Computed values

formula, space group, functional, result
Bi1 Cs1 Cu1 Te3, "P2_1/m, #11", r²SCAN+rVV10, average volume per atom 36.6 Å^3/atom
Cd1 Pd2 Y3, "P4/mmm, #123", r2SCAN, formation energy per atom -0.74 eV per atom